Simulation summary

Task: estimate the hybrid DFT (HSE06) result for positive charge carriers (holes) in holmium orthovanadate (I41/amd).
Answer: maximum power factor divided by relaxation time at 300 K 14 ×10¹⁰ W/(m K² s), maximum power factor divided by relaxation time at 600 K 41 ×10¹⁰ W/(m K² s) and maximum power factor divided by relaxation time at 900 K 57 ×10¹⁰ W/(m K² s)

Q: What does DFT (r2SCAN) give for the Mg-Ag-Al compound MgAg4Al (Amm2) (remark: metallic, and in good metals electrons carry most of the heat)?
A: The κe (Wiedemann–Franz, 300 K) is 120 W m⁻¹ K⁻¹, the ratio of bulk modulus to shear modulus is 3.65, the longitudinal acoustic velocity is 4.04 km/s, the sound velocity vT (shear mode) is 1.81 km/s, the vm is 2.04 km/s, the Debye temp. is 236 K and the κph,min is 0.64 W m⁻¹ K⁻¹.

Task: estimate the DFT (r2SCAN) result for Na2Fe2OSe2 (I4/mmm).
Answer: √⟨u_c²⟩ of Na at 298 K 0.118 Å, root mean square atomic displacement (Na, ⊥ c, 298 K) 0.127 Å, √⟨u_c²⟩ of Fe at 298 K 0.115 Å, root mean square atomic displacement (Fe, ⊥ c, 298 K) 0.096 Å, √⟨u_c²⟩ of O at 298 K 0.109 Å and root mean square atomic displacement (O, ⊥ c, 298 K) 0.085 Å

Task: estimate the DFT (r2SCAN) result for the (100) surface of Ir8Pt (I4/mmm) (4.1 Å film).
Answer: WF 4.83 eV

Q: What does DFT (r2SCAN) give for 21H-SiC (P3m1)?
A: The √⟨u_c²⟩ of Si at 298 K is 0.051 Å, the root mean square atomic displacement (Si, ⊥ c, 298 K) is 0.049 Å, the √⟨u_c²⟩ of C at 298 K is 0.055 Å and the root mean square atomic displacement (C, ⊥ c, 298 K) is 0.054 Å.

Task: estimate the DFT (r2SCAN) result for LuScV2O8 (I-4) (remark: doubtful).
Answer: average electron effective mass 2.87 m0

Q: What does AM05 give for the Y-Ni-In compound YNiIn2 (Cmcm)?
A: The ΔEf is -0.44 eV per atom.

Q: What does DFT (r2SCAN) give for the (110) facet of CaAu4Si2 (calcium gold silicide) (Cmmm) (outermost layer Ca, subsurface Au and, on the other side, outermost layer Au, subsurface Au and Si)?
A: The averaged surface energy E_surf is 0.98 J/m2 and the isotropic part of the mean tensile surface stress is 1.6 N/m.